{"compound": "trigonal ScIn4AlN6", "space_group": "P3m1, #156", "system": "Mg(In) (site 4 of 4), 1 in 16", "method": "r2SCAN", "lattice constant a [Å]": 3.452, "lattice constant c [Å]": 16.77, "mean distance from the doped site to its 4 nearest neighbours [Å]": 2.089, "change in volume per atom [%]": -0.649}
{"compound": "FePtSbO6", "space_group": "P-31c", "method": "r²SCAN+U", "electrons per atom (filled shells, Sb 5p)": 1.0, "band centre from the valence band top (filled shells, Sb 5p) [eV]": -5.68, "electrons per atom (filled shells, O 2p)": 5.0, "band centre from the valence band top (filled shells, O 2p) [eV]": -3.65}
{"compound": "monoclinic RhPt3Bi4", "space_group": "P2/m, #10", "method": "r2SCAN", "formation energy [eV/atom]": -0.3}
{"compound": "orthorhombic Cs2ZrP2", "space_group": "Ibam, #72", "method": "r²SCAN+rVV10", "electron density of states mass [m_e]": 0.82, "effective density of conduction states at 300 K [per cm³]": 1.9e+19, "distance to the next conduction band [eV]": 0.04, "hole mass [m_e]": 0.47, "hole density of states mass [m_e]": 0.71, "effective density of valence states at 300 K [per cm³]": 1.5e+19}
{"compound": "orthorhombic Ho2Ni2Al", "space_group": "Immm, #71", "method": "r2SCAN", "reflectance (450 nm) [%]": 52, "reflectance (550 nm) [%]": 55, "reflectance (633 nm) [%]": 56, "reflectance (650 nm) [%]": 56}
{"compound": "orthorhombic Ca2PtCu2", "space_group": "Immm, #71", "method": "r2SCAN", "permittivity at 633 nm (ε1)": -4.6, "permittivity at 633 nm (ε2)": 9.1}
{"compound": "monoclinic HfZrTiNi3PdAs4", "space_group": "Pm, #6", "method": "r2SCAN", "electrons per atom (filled shells, Hf 5d)": 3.1, "band centre from the Fermi level (filled shells, Hf 5d) [eV]": -3.23, "electrons per atom (filled shells, Zr 4d)": 3.2, "band centre from the Fermi level (filled shells, Zr 4d) [eV]": -3.01, "electrons per atom (filled shells, Ti 3d)": 3.0, "band centre from the Fermi level (filled shells, Ti 3d) [eV]": -2.32}
{"compound": "Mg5SeS4", "space_group": "I4/mmm", "system": "N on Se's site", "method": "r²SCAN with HSE06 band edges", "remark": "further charges may be stable", "transition level above valence band (0/-1) [eV]": 0.66, "transition level below conduction band (0/-1) [eV]": 2.85}
{"compound": "BaAu11Al", "space_group": "C2/m", "method": "r2SCAN", "quadrupole coupling size (Al) [MHz]": 10.6, "highest NQR line (Al) [MHz]": 3.16}
{"compound": "YMg2Pd9", "space_group": "R-3m", "method": "r2SCAN", "plasma frequency [eV]": 3.76, "rms Fermi velocity [×10⁵ m/s]": 3.46, "resistivity times mean free path [×10⁻¹⁶ Ω m²]": 13.8, "lowest plasma frequency [eV]": 3.07, "highest plasma frequency [eV]": 4.07, "resistivity times mean free path along best axis [×10⁻¹⁶ Ω m²]": 12.6}
{"compound": "orthorhombic CaRhSn", "space_group": "Pnma, #62", "method": "r2SCAN", "shear modulus [GPa]": 26.6, "Young's modulus [GPa]": 72.3, "Poisson ratio": 0.36, "density [g/cm³]": 6.66, "hydrostatic bulk modulus [GPa]": 81.2, "universal anisotropy index": 0.57}
{"compound": "monoclinic AgInTeS", "space_group": "Cc, #9", "system": "V(In)", "method": "r²SCAN+rVV10 with HSE06 band edges", "remark": "further charges may be stable", "unpaired electrons (charge +1)": 0.00, "unpaired electrons (charge 0)": 1, "unpaired electrons (charge -1)": 0.00, "unpaired electrons (charge -2)": 1}
{"compound": "tetragonal Cs2HgI2F2", "space_group": "I4/mmm, #139", "method": "HSE06", "calculated least direct gap [eV]": 3.27, "calculated band gap with spin-orbit coupling [eV]": 2.80, "calculated least direct gap with spin-orbit coupling [eV]": 2.94}
{"compound": "trigonal TlCdUCl6", "space_group": "P-31c, #163", "method": "r²SCAN+U", "energy above hull [meV/atom]": 53, "density [g/cm³]": 4.31}
{"compound": "orthorhombic Zr4Ni3Pd", "space_group": "Pmm2, #25", "method": "r2SCAN", "colour CIELAB (L*)": 78, "colour CIELAB (a*)": -1, "colour CIELAB (b*)": 3, "colour CIELAB (C*)": 3}
{"compound": "TaV6W5", "space_group": "Immm", "method": "r2SCAN", "states at Fermi level with spin-orbit coupling [per eV per atom]": 1.00, "cohesive energy with spin-orbit coupling [eV/atom]": 6.16}